Simulation summary

Formula	Symmetry	Method	Volume per atom [Å3/atom]
C12H14Cl2N2OS	P-1	r2SCAN+rVV10	10.5
NbRb3Se2Te2	Fmm2	PBEsol+D3(BJ)	35.4
PdRbCsSe2	Imm2	hybrid DFT (HSE06)	31.4
ScAsTe	Pnma	DFT (r2SCAN)	22.5